Simulation summary

- LaTiPt2Al (I-4m2): DFT (PBEsol) density of states within about 0.2 eV of the Fermi level 1.024 states/eV per atom, shear modulus (Hill average) 28.18 GPa, Young's modulus (Hill average) 78.93 GPa, elastic constant C11 158.2 GPa, elastic constant C12 117.9 GPa, elastic constant C13 114.6 GPa
- Ta2V3Si (R-3m): r2SCAN meta-GGA quadrupole coupling size (V) 1.99 MHz, highest NQR line (V) 0.427 MHz, field gradient Vzz (Si) -3.94 ×10²¹ V/m², field gradient's asymmetry (Si) 0.00
- junction between In0.875Al0.125Sb and InSb, coherently strained to (110)-oriented InSb: HSE06 with spin–orbit coupling electron barrier from the first layer into the second -0.101 eV, hole barrier from the first layer into the second -0.038 eV, calculated first layer's gap 0.216 eV, calculated second layer's gap 0.077 eV
- CsCeAgS3 (Cmcm): r2SCAN+rVV10 field gradient Vzz (Ce) 7.76 ×10²¹ V/m², field gradient's asymmetry (Ce) 0.84
- Ag4Zn3In (Immm): r2SCAN meta-GGA plasma frequency 7.26 eV, rms Fermi velocity 12.4 ×10⁵ m/s, resistivity times mean free path 12.1 ×10⁻¹⁶ Ω m², lowest plasma frequency 6.34 eV, highest plasma frequency 7.83 eV, resistivity times mean free path along best axis 10.5 ×10⁻¹⁶ Ω m²
- Mg3WN3 (Cmcm), holes: r2SCAN with spin–orbit coupling (remark: The undoped crystal's own electrons and holes change the coefficient by 10 μV/K or more up to 10²⁰ per cm³ at 300 K, up to 10²⁰ at 600 K and up to 10²¹ at 900 K, and the second set's often at heavier doping and lower temperature too. Those values, of which some even have their sign reversed, hang on the overlap, and on giving electrons and holes the same relaxation time. r2SCAN can close a real gap) highest power factor over relaxation time (300 K) 0.43 ×10¹⁰ W/(m K² s), highest power factor over relaxation time (600 K) 0.022 ×10¹⁰ W/(m K² s)
- Nb5Ga3 (I4/mcm), (101) surface, 9.0 Å film: BEEF-vdW work function 4.21 eV
- Co2MoGa (P4/mmm): r2SCAN meta-GGA mean interband ε2 from 800 to 2500 nm 39
- Cs3As (cesium arsenide) (P63cm): r2SCAN meta-GGA cohesive energy 1.65 eV per atom
- ordered Ga0.5Al0.5P (R3m), Vac_P defect, site 3a at 0 0 0.62: r2SCAN with HSE06 band edges (remark: further charges may be stable) transition level above valence band (+3/+1) 0.35 eV, transition level below conduction band (+3/+1) 1.91 eV, transition level above valence band (+1/0) 1.21 eV, transition level below conduction band (+1/0) 1.05 eV, transition level above valence band (0/-1) 1.27 eV, transition level below conduction band (0/-1) 0.99 eV
- Na8I3Br4 (C2/m): r2SCAN+rVV10 magnetisation 0.023 T, spin polarisation at Fermi level 45 %
- Hf3Ta4TiSi4 (Amm2), +1% biaxial strain in the (001) plane: MACE-MPA-0 (machine-learned potential) energy relative to the unstrained cell 3.306 meV/atom, mean in-plane stress, positive in tension 3.077 GPa
- CaPb2S3 (P-3m1): DFT (PBEsol) (remark: doubtful) static permittivity 42.3
- Sc6CuSe2 (P-62m): r2SCAN meta-GGA interband ε2 (0.5 eV) 45, interband ε2 (0.75 eV) 31, interband ε2 (1 eV) 19, interband ε2 (1.25 eV) 27, interband ε2 (1.5 eV) 20, interband ε2 (2 eV) 16
- Zr2Se (P63/mmc), +0.5% biaxial strain in the (11-20) plane: DFT (PBEsol) (remark: without LO-TO splitting) top optical phonon 243 cm⁻¹
- YAsSe (I4/mmm): r2SCAN meta-GGA mean Bader basin volume (Y) 14.7 Å³, mean Bader basin volume (As) 23.7 Å³, mean Bader basin volume (Se) 28.6 Å³